r²SCAN predicts that lithium osmate [R-3c] has a cell volume V (hexagonal axes) of 296.1 Å³ and a number of atoms in the cell of 30. PBEsol predicts that Hf6N6TeS2 [P-31m] has a volume of the unit cell (15 atoms) of 220.8 Å³. PET-OMAD-S (machine-learned potential) predicts that indium vanadate [I41/a] has a conventional cell volume of 261.9 Å³ and a number of atoms in the cell of 24. HSE12 predicts that RuPtP [F-43m] has a volume of the unit cell of 169.0 Å³, a number of atoms in the cell of 12 and a volume per atom of 14.09 Å³.